| crystal | symmetry | theory | result |
|---|---|---|---|
| Ti6BSe2 | P-62m | r2SCAN | mean Ti Bader volume 12.0 Å3; mean B Bader volume 15.7 Å3; mean Se Bader volume 22.4 Å3 |
| Ta12O29(PO4) | C2 | r2SCAN | mean Ta Bader volume 9.3 Å3; mean P Bader volume 2.7 Å3; mean O Bader volume 15.0 Å3 |
| C14H12N2O10Pd | P-1 | r2SCAN+rVV10 | mean N Bader volume 11.6 Å3; mean H Bader volume 3.8 Å3; mean Pd Bader volume 19.8 Å3; mean C Bader volume 8.2 Å3; mean O Bader volume 17.0 Å3 |
| Ag5TeO4 | C2/m | r2SCAN | mean Ag Bader volume 18.0 Å3; mean Te Bader volume 9.2 Å3; mean O Bader volume 12.0 Å3 |
| InNpBr4 | C2/c | r2SCAN+U | mean In Bader volume 32.7 Å3; mean Np Bader volume 22.9 Å3; mean Br Bader volume 40.5 Å3 |
| BeB2C2 | Pmmn | r2SCAN | mean Be Bader volume 1.8 Å3; mean B Bader volume 2.8 Å3; mean C Bader volume 15.8 Å3 |
| Y2ZnInAl | P21/m | r2SCAN | mean Y Bader volume 18.5 Å3; mean Zn Bader volume 24.8 Å3; mean In Bader volume 35.9 Å3; mean Al Bader volume 19.9 Å3 |
| Sc4Ni2RhZn | R-3m | r2SCAN | mean Sc Bader volume 11.0 Å3; mean Ni Bader volume 21.1 Å3; mean Rh Bader volume 25.1 Å3; mean Zn Bader volume 21.4 Å3 |
| MnIBr4 | C2/c | r2SCAN+U+rVV10 | mean Mn Bader volume 11.5 Å3; mean I Bader volume 39.0 Å3; mean Br Bader volume 36.0 Å3 |
| ordered Ga0.7Al0.3 | P-1 | r2SCAN | mean Ga Bader volume 19.8 Å3; mean Al Bader volume 13.0 Å3 |
| C12H36Cl3CrO6S6 | R-3 | r2SCAN+rVV10 | mean Cr Bader volume 7.6 Å3; mean H Bader volume 6.0 Å3; mean C Bader volume 10.9 Å3; mean O Bader volume 15.2 Å3; mean S Bader volume 16.4 Å3; mean Cl Bader volume 36.9 Å3 |
| SrLaNi8B2 | P6/mmm | r2SCAN | mean Sr Bader volume 14.7 Å3; mean La Bader volume 20.0 Å3; mean Ni Bader volume 12.8 Å3; mean B Bader volume 8.0 Å3 |